DFT results

Within r2SCAN, Li2Na2SSe (space group P4mm) is found to have a volume of the conventional unit cell of 111.3 Å³ and a number of atoms in the cell of 6. Sn2ZnV2 (space group Amm2) was studied in r2SCAN, where its volume of the conventional unit cell equals 194.0 Å³, its number of atoms in the cell equals 10 and its volume per atom equals 19.40 Å³.